First-principles data

half-Heusler zirconium nickel tin by r²SCAN -> net magnetisation 0.00 μB per formula unit
AsO2Cl3 [P2_1, No. 4] by r2SCAN+D4 -> net magnetisation 0.00 μB per formula unit
ZrGeSi [Cmcm, No. 63] by r²SCAN -> net magnetisation 0.00 μB per formula unit
potassium cuprate(III) [Cmcm, No. 63] by r2SCAN+U -> net magnetisation 0.00 μB per formula unit
Ni2RhPt [I-4m2] by r²SCAN -> net magnetisation 3.05 μB per formula unit
ZnFeGe4 [I4/mcm, No. 140] by r²SCAN -> net magnetisation 0.00 μB per formula unit
GaLaCs2Te4 [C2/m, No. 12] by r²SCAN -> net magnetisation 0.00 μB per formula unit
SnGe3 [P-4m2, No. 115] by r²SCAN -> net magnetisation 0.00 μB per formula unit
Mn12LaB6 [R-3m, No. 166] by LDA -> net magnetisation 0.00 μB per formula unit
BeBF5 [C2, No. 5] by r2SCAN+rVV10 -> net magnetisation 0.00 μB per formula unit
CdPd7Mg2B2 [Cmmm, No. 65] by r²SCAN -> net magnetisation 0.00 μB per formula unit
cobalt chromate [Cmcm, No. 63] by HSE12s (remark: other calculations of this phase find no net moment) -> net magnetisation 3.0 μB per formula unit